DFT results

With r2SCAN, we obtain for SrNiSi3 (Fmm2, orthorhombic) a unit cell volume (20 atoms) of 340.5 Å³. Calculations on ZnGa2SiN4 (Pmm2, orthorhombic) with PET-OMAD-S (machine-learned potential) yield a unit cell volume (8 atoms) of 87.26 Å³ and a volume per atom of 10.91 Å³.